Calculated properties

Compound	Space group	Functional	Result
Sm5Ni17Si8	Amm2, no. 38	PBE	unit cell volume (60 atoms) 865.8 Å³; volume per atom 14.43 Å³
half-Heusler ZrCoSb	-	MACE-MPA-0 (machine-learned potential)	unit cell volume 225.6 Å³; number of atoms in the cell 12
Ba2PrNbO6	P21/c, no. 14	r²SCAN	unit cell volume (20 atoms) 321.2 Å³
Sr2Mg2ZnHg3Si4	Cm, no. 8	vdW-DF3-opt1	unit cell volume 516.2 Å³; number of atoms in the cell 24
Na4SnGe2S6	C2, no. 5	HSE06	unit cell volume (Z = 2) 614.6 Å³; volume per atom 23.64 Å³
FeNi2Pd6	P-3, no. 147	r²SCAN	unit cell volume 125.5 Å³; number of formula units Z 1
cubic Laves phase NbCo2	-	LDA	unit cell volume (Z = 8) 288.0 Å³
HfS	I41md	HSE06	unit cell volume 136.1 Å³; number of atoms in the cell 8; volume per atom 17.01 Å³
D03-ordered Fe3Al	-	BEEF-vdW	unit cell volume (16 atoms) 193.3 Å³; volume per atom 12.08 Å³
BaCdPb3	I4mm	r²SCAN	unit cell volume (Z = 2) 339.1 Å³; volume per atom 33.91 Å³
Rb2(OH)Br	P21/m	r2SCAN+rVV10	unit cell volume 254.6 Å³; number of formula units Z 2
Rb2KIrBr6	Fm-3m, no. 225	PET-OMAD-S (machine-learned potential)	unit cell volume 1336 Å³; number of formula units Z 4
CsCu3S2	C2/m, no. 12	r2SCAN+rVV10	unit cell volume 459.8 Å³; number of atoms in the cell 24; volume per atom 19.16 Å³
Ca2YO3	C2/m, no. 12	HSE06	unit cell volume 164.3 Å³; number of formula units Z 2; volume per atom 13.69 Å³
Ti3Mo	Imma	PET-OMAD-S (machine-learned potential)	unit cell volume 253.3 Å³; number of atoms in the cell 16
NbIrSi	Pnma, no. 62	PBEsol	unit cell volume (Z = 4) 175.6 Å³; volume per atom 14.63 Å³
Rb3In2I5	C2/m, no. 12	PET-MAD-S 1.6 (machine-learned potential)	unit cell volume (Z = 2) 940.3 Å³
Sr2NbN3	C2/c	PET-MAD-S 1.6 (machine-learned potential)	unit cell volume (48 atoms) 846.8 Å³
AgAl3	P2/c, no. 13	PBEsol	unit cell volume 130.5 Å³; number of formula units Z 2
InGaPSb	Pm, no. 6	PET-OMat-S (machine-learned potential)	unit cell volume (8 atoms) 224.9 Å³; volume per atom 28.11 Å³
HgGaAlTe4	I-4, no. 82	rMS-RPBEl	unit cell volume 472.4 Å³; number of formula units Z 2
LiBa3Cu2Se3F3	Pmmn, no. 59	HSE06	unit cell volume (24 atoms) 501.4 Å³
RbYbS2	P63/mmc	PBEsol	unit cell volume 203.3 Å³; number of formula units Z 2
Ba2GaNbO6	P-3m1, no. 164	r²SCAN	unit cell volume (30 atoms) 406.8 Å³
Ca6Si2NF	Fm-3m, no. 225	r²SCAN	unit cell volume (40 atoms) 863.8 Å³
Ag2CuGa2	I4mm, no. 107	r²SCAN	unit cell volume 157.6 Å³; number of atoms in the cell 10; volume per atom 15.76 Å³
NbWAl	Fmm2, no. 42	HSE06	unit cell volume 589.6 Å³; number of atoms in the cell 36
Ba2CaB2Se3S3	P1, no. 1	HSE06	unit cell volume (Z = 1) 286.0 Å³
m-LaNbO4	-	HSE06	unit cell volume (Z = 4) 338.4 Å³; volume per atom 14.10 Å³
TaCoCuAl	P4mm, no. 99	PET-OMat-S (machine-learned potential)	unit cell volume (Z = 1) 53.80 Å³
Zr3TiO8	Pmmm, no. 47	PBEsol	unit cell volume (12 atoms) 125.1 Å³
NiC	Cmcm	r2SCAN+rVV10	unit cell volume 65.84 Å³; number of formula units Z 4